DFT results

monoclinic Ag₄PbSiS₆ [Cm] / HSE06 / unit cell volume 568.9 Å³ / number of atoms in the cell 24
tetragonal Mn-Ir-Ga compound MnIrGa [I4̄m2] / r2SCAN / unit cell volume (Z = 2) 101.6 Å³
rhombohedral Hf₂CCd [R3m] / PBEsol / unit cell volume (hexagonal axes, 12 atoms) 205.7 Å³
hexagonal Cs₂TcO₃F₃ [P6₃mc] / r²SCAN+rVV10 / unit cell volume 340.2 Å³ / number of atoms in the cell 18
trigonal Ta₂TiSiC₄ [P3m1] / optB86b-vdW / unit cell volume (8 atoms) 103.4 Å³
cubic antiperovskite Ca₃SnO / PBEsol / unit cell volume 109.2 Å³ / number of formula units Z 1
monoclinic samarium terbium erbium nitride SmTbEr₂N₄ [P2/m] / r2SCAN / unit cell volume 118.1 Å³ / number of atoms in the cell 8 / volume per atom 14.76 Å³
MgCd2ZnS4 [Cm] / PET-OMAD-S+D3(BJ) (machine-learned potential) / unit cell volume (16 atoms) 353.4 Å³ / volume per atom 22.09 Å³
tetragonal Ti-Ni compound Ti₅Ni₃ [P4/mmm] / HISS / unit cell volume 113.0 Å³ / number of atoms in the cell 8 / volume per atom 14.12 Å³
AlSb [F-43m] / LDA / unit cell volume 230.4 Å³ / number of atoms in the cell 8
monoclinic BiSbN₂F₂ [C2/c] / PBE+D3(BJ) / unit cell volume (24 atoms) 358.5 Å³
rhombohedral Ta₃WOs₅Ir₃Zn₄ [R3m] / r2SCAN / unit cell volume (hexagonal axes) 705.6 Å³ / number of atoms in the cell 48 / volume per atom 14.70 Å³
Al2SeSCl2 [P-1] / r²SCAN+D3(BJ)-ATM / unit cell volume (Z = 2) 302.4 Å³
orthorhombic rubidium lithium promethium selenide RbLiPm₂Se₄ [Cmcm] / r²SCAN+rVV10 / unit cell volume 900.2 Å³ / number of formula units Z 4
tetragonal Li-In compound LiIn₃ [I4/mmm] / AM05 / unit cell volume 181.3 Å³ / number of atoms in the cell 8
orthorhombic NaSr₂AsF₁₀ [Cmcm] / r2SCAN / unit cell volume (Z = 4) 710.1 Å³
yttrium gallium garnet (Y₃Ga₅O₁₂) / r²SCANh / unit cell volume (Z = 8) 1838 Å³
tetragonal Mg-Sc-Fe compound MgSc₂Fe [P4/mmm] / AM05 / unit cell volume 75.42 Å³ / number of formula units Z 1
orthorhombic barium zinc oxide BaZnO₂ [Pnma] / r2SCAN / unit cell volume 260.9 Å³ / number of atoms in the cell 16
tetragonal Cu-In compound CuIn [P4/mmm] / PET-MAD-S 1.6 (machine-learned potential) / unit cell volume 33.70 Å³ / number of atoms in the cell 2 / volume per atom 16.85 Å³
monoclinic Mg₄₈Si₃₄O₈₅(OH)₆₂ [Pm] / PBE / unit cell volume 3038 Å³ / number of atoms in the cell 291 / volume per atom 10.44 Å³
monoclinic YMg₂Se₂I₃ [C2/m] / HSE06+D3 / unit cell volume 454.1 Å³ / number of formula units Z 2
tetragonal La-Au-Al compound La₄AuAl₃ [P4/mmm] / r2SCAN / unit cell volume 219.6 Å³ / number of formula units Z 1
monoclinic AgAlSiTe₂Se₂ [C2] / HSE06 / unit cell volume 392.5 Å³ / number of atoms in the cell 14 / volume per atom 28.04 Å³